DFT results

According to r2SCAN, MAB phase AlMo2B2 has a volume of the conventional unit cell of 110.5 Å³, a number of atoms in the cell of 10 and a volume per atom of 11.05 Å³.
At the r2SCAN level, Y4NiN3 (space group Cmcm) shows a volume of the conventional unit cell of 508.5 Å³ and a number of atoms in the cell of 32.
At the r2SCAN+U level, FeAlAs2O8 (space group C2, no. 5) shows a volume of the conventional unit cell of 374.4 Å³ and a number of formula units Z of 2.
According to r2SCAN, the strontium magnesium silicide SrMgSi (space group Pnma, no. 62) has a volume of the conventional unit cell (12 atoms) of 304.7 Å³.
At the HSE06+D3(BJ) level, Sn2VS5Se (space group P3m1, no. 156) shows a volume of the conventional unit cell (Z = 1) of 186.1 Å³.
According to PBEsol, TiTa3C (space group Pm) has a volume of the conventional unit cell (20 atoms) of 297.8 Å³ and a volume per atom of 14.89 Å³.
According to rev-vdW-DF2, the calcium tin bromide CaSnBr4 (space group C2/m, no. 12) has a volume of the conventional unit cell (Z = 2) of 397.9 Å³.
According to PBEsol, Sn2Ge3C (space group Cm) has a volume of the conventional unit cell (12 atoms) of 262.7 Å³ and a volume per atom of 21.89 Å³.
According to r2SCAN, the barium iridium antimonide BaIr4Sb12 (space group Im-3, no. 204) has a volume of the conventional unit cell of 841.8 Å³ and a number of formula units Z of 2.
At the r2SCAN level, the thallium lead aluminum fluoride TlPbAlF6 (space group Imma, no. 74) shows a volume of the conventional unit cell (Z = 4) of 581.4 Å³.
According to GFN1-xTB (tight binding), GeC (space group Imm2, no. 44) has a volume of the conventional unit cell (12 atoms) of 174.7 Å³.
According to r2SCAN+D3(BJ), stannite SnCdCu2Se4 (space group I-42m, no. 121) has a volume of the conventional unit cell (Z = 2) of 386.0 Å³.
At the r2SCAN level, intermetallic GdNi2Al3 (space group P6/mmm, no. 191) shows a volume of the conventional unit cell (18 atoms) of 285.1 Å³.
At the HSE06 level, SrPtH4 (space group Immm) shows a volume of the conventional unit cell of 149.0 Å³ and a number of atoms in the cell of 12.
According to r2SCAN+rVV10, Si13Se2 (space group P-4m2, no. 115) has a volume of the conventional unit cell of 318.4 Å³ and a number of atoms in the cell of 15.
According to r2SCAN+rVV10, the thallium hafnium oxide Tl2HfO3 (space group P21/m, no. 11) has a volume of the conventional unit cell (12 atoms) of 211.3 Å³ and a volume per atom of 17.61 Å³.
According to PBEsol, Zn6S5Se (space group P31m) has a volume of the conventional unit cell of 236.6 Å³ and a number of atoms in the cell of 12.
At the r2SCAN level, Al3GaSb3As (space group Amm2, no. 38) shows a volume of the conventional unit cell of 444.4 Å³, a number of formula units Z of 2 and a volume per atom of 27.77 Å³.
According to PBEsol, the yttrium tungsten oxide Y6WO12 (space group R-3, no. 148) has a volume of the conventional unit cell (hexagonal axes) of 756.2 Å³, a number of atoms in the cell of 57 and a volume per atom of 13.27 Å³.
At the PBE level, TiHfO2S2 (space group Cmmm, no. 65) shows a volume of the conventional unit cell of 187.5 Å³ and a number of formula units Z of 2.
At the GFN1-xTB (tight binding) level, intermetallic MoRu7 (space group Cmm2, no. 35) shows a volume of the conventional unit cell of 235.6 Å³ and a number of formula units Z of 2.
According to r2SCAN, intermetallic ScMnBe (space group P4122, no. 91) has a volume of the conventional unit cell of 179.5 Å³ and a number of atoms in the cell of 12.
According to MACE-MPA-0+D3(BJ) (machine-learned potential), Rb6OBr4 (space group R-3c, no. 167) has a volume of the conventional unit cell (hexagonal axes, Z = 6) of 2435 Å³ and a volume per atom of 36.90 Å³.
At the r2SCAN level, the tantalum silicide Ta2Si (space group Pnma, no. 62) shows a volume of the conventional unit cell (12 atoms) of 194.8 Å³.
At the PET-MAD-S 1.6 (machine-learned potential) level, intermetallic W4ReMo3Sn4 (space group Amm2, no. 38) shows a volume of the conventional unit cell of 448.9 Å³, a number of formula units Z of 2 and a volume per atom of 18.70 Å³.
At the r2SCAN level, LiB6C (space group Amm2, no. 38) shows a volume of the conventional unit cell of 237.9 Å³ and a number of formula units Z of 4.
At the PBE level, intermetallic PaAu2Pb (space group Fm-3m, no. 225) shows a volume of the conventional unit cell (Z = 4) of 368.2 Å³.
According to r2SCAN, Hg3Te2Se (space group C2, no. 5) has a volume of the conventional unit cell (12 atoms) of 376.2 Å³ and a volume per atom of 31.35 Å³.
At the r2SCAN level, Hf3CO4 (space group Cmcm, no. 63) shows a volume of the conventional unit cell (32 atoms) of 450.2 Å³.
At the PBEsol level, SrCaOsH6 (space group F-43m) shows a volume of the conventional unit cell of 400.0 Å³ and a number of formula units Z of 4.
At the r2SCAN level, K2TiS3 (space group C2/c) shows a volume of the conventional unit cell (Z = 4) of 637.7 Å³.
At the PBEsol level, Y3C (space group R-3m) shows a volume of the conventional unit cell (hexagonal axes, Z = 3) of 294.3 Å³.